When RhIr4Ga5 [P4/mmm] is calculated with DFT-r2SCAN, the nearest-neighbour Rh–Ga distance is 2.59 angstrom and the nearest-neighbour Ir–Ga distance is 2.61 angstrom.